First-principles data

Calculations on Be3Ir2Rh2 in I4/mmm with r²SCAN yield a conventional cell volume of 155.8 Å³ and a number of formula units Z of 2.
Calculations on Cs3NbSe3Te in R3m with PBEsol yield a conventional cell volume (hexagonal axes) of 954.6 Å³, a number of formula units Z of 3 and a volume per atom of 39.77 Å³.
With r²SCAN, we obtain for Ti4PdSi in P4/mcc a conventional cell volume of 195.2 Å³ and a number of atoms in the cell of 12.
With HSEsol, we obtain for Tl2HgSnTe4 in I-42m a conventional cell volume of 508.0 Å³ and a number of atoms in the cell of 16.
With PET-OMat-S (machine-learned potential), we obtain for Os6BSi2 in P-62m a conventional cell volume (9 atoms) of 116.6 Å³.
With PBE, we obtain for MoNbSi4Ti2 in Pmm2 a conventional cell volume of 120.7 Å³, a number of atoms in the cell of 8 and a volume per atom of 15.09 Å³.
Calculations on CuSnZr6 in Pm-3 with AM05 yield a conventional cell volume of 163.8 Å³ and a number of atoms in the cell of 8.
With r²SCAN, we obtain for MnSn4Te5 in I4 (remark: not the ground state) a conventional cell volume (20 atoms) of 623.3 Å³.
With r²SCAN, we obtain for Cu2NiSi in P-3m1 a conventional cell volume of 96.40 Å³ and a number of formula units Z of 2.
With GFN1-xTB (tight binding), we obtain for C10HfSi8Ti in Cm a conventional cell volume of 469.6 Å³, a number of formula units Z of 2 and a volume per atom of 11.74 Å³.
With SCAN, we obtain for galena (PbS) a conventional cell volume (Z = 4) of 210.8 Å³ and a volume per atom of 26.35 Å³.
With r2SCAN+rVV10, we obtain for LiMoN2 in R3m a conventional cell volume (hexagonal axes, Z = 3) of 114.4 Å³ and a volume per atom of 9.530 Å³.
With SevenNet-l3i5+D3(BJ) (machine-learned potential), we obtain for Hf2SnGeO8 in Immm a conventional cell volume of 282.6 Å³ and a number of formula units Z of 2.
Calculations on Mg2Ni9Sr in R-3m with r²SCAN yield a conventional cell volume (hexagonal axes, 36 atoms) of 483.5 Å³ and a volume per atom of 13.43 Å³.
Calculations on Cr8MnSe16Zn3 in R3m with r²SCAN yield a conventional cell volume (hexagonal axes, Z = 3) of 1770 Å³ and a volume per atom of 21.07 Å³.
Calculations on RaPd5P3 in Cmcm with r²SCAN yield a conventional cell volume (Z = 4) of 644.4 Å³.
With HSE06, we obtain for O4PbSr2 in Pbam a conventional cell volume (Z = 2) of 217.7 Å³.
With PBEsol, we obtain for AuF4K in I4/mcm a conventional cell volume of 412.2 Å³, a number of atoms in the cell of 24 and a volume per atom of 17.18 Å³.
Calculations on O4PtS in C2/c with r²SCAN yield a conventional cell volume of 342.7 Å³ and a number of atoms in the cell of 24.
Calculations on Ti4TaWAl6 in C2/m with MACE-MPA-0 (machine-learned potential) yield a conventional cell volume of 383.5 Å³ and a number of formula units Z of 2.
Calculations on Ge3Ta2Zr2 in C2/m with r²SCAN yield a conventional cell volume (14 atoms) of 256.4 Å³.
Calculations on WMo3O8 in P1 with r²SCAN yield a conventional cell volume (12 atoms) of 131.9 Å³ and a volume per atom of 10.99 Å³.
With r2SCAN+rVV10, we obtain for AuCl4K5 in C2/m a conventional cell volume of 626.1 Å³ and a number of formula units Z of 2.
Calculations on Hg4SSe3 in R3m with r²SCAN yield a conventional cell volume (hexagonal axes) of 687.8 Å³, a number of formula units Z of 3 and a volume per atom of 28.66 Å³.